[r²SCAN+rVV10] iridium ditelluride (IrTe2) [C2, monoclinic], recoil-free γ-ray resonance absorption by iridium-193: mean isomer shift δ with respect to metallic iridium = -0.42 mm/s
[DFT-r2SCAN] CmIr3P [I4mm, tetragonal], recoil-free γ-ray resonance absorption by iridium-193: mean isomer shift δ with respect to metallic iridium = 0.29 mm/s